K3NaTe2O6 [P-3, No. 147] | MACE-MPA-0 (machine-learned potential) | unit-cell volume: 230.7 Å³ | number of formula units Z: 1